First-principles data

formula & symmetry & case & functional & result \\
\hline
HfPdAgAl & F-43m, cubic & (110) surface, 11.4 Å film & rev-vdW-DF2 & density of states N(E) averaged over approximately E_F ± 0.2 eV 0.564 states/eV per atom \\
SrMgIr & Pnma, orthorhombic & - & r²SCAN & reflectance at 450 nm 51 %; reflectance at 550 nm 50 %; reflectance at 633 nm 51 %; reflectance at 650 nm 51 % \\
FrSb(AsO4)2 & P-3, trigonal & - & r²SCAN & ΔE(VB1–VB2) 0.00 eV \\
Ba6SbPo2I3 & C2/m, monoclinic & - & r2SCAN+rVV10 & Ba 5d contribution to N(E_F) in states per eV per Ba atom 0.66; Sb 5s contribution to N(E_F) in states per eV per Sb atom 0.001; Sb 5p contribution to N(E_F) in states per eV per Sb atom 0.050; Po 6p contribution to N(E_F) in states per eV per Po atom 0.036; I 5p contribution to N(E_F) in states per eV per I atom 0.029 \\